First-principles data

Rb₃Ag₂HP₄O₁₄ (P1̄) | r2SCAN shifted to the HSE06 gap | refractive index at 589 nm in a direction 44° from the b axis 1.59 | refractive index (589 nm, 31° from c) 1.72 | a-axis refractive index at 589 nm 2.89
Sr₂BiPtO₆ (C2/m) | r2SCAN shifted to the HSE06 gap | real part of the refractive index at 589 nm with the electric field 8° off the a axis 2.19 | principal refractive index at 589 nm (axis nearly normal to the ab plane) 2.60 | refractive index nb at 589 nm 5.32
C22H24N4O10 (P-1) | r2SCAN+rVV10 shifted to the HSE06 gap | refractive index at 589 nm in a direction 18° from the b axis 1.50 | refractive index (589 nm, 21° from c) 1.83 | real part of the refractive index at 589 nm with the electric field 33° off the a axis 2.09
C₁₂H₁₀Cl₂HgN₂O₄ (P1̄) | r2SCAN+rVV10 shifted to the HSE06 gap | real part of the refractive index at 589 nm with the electric field 29° off the a axis 1.64 | refractive index (589 nm, 47° from c) 1.91 | refractive index (589 nm, 44° from c) 2.04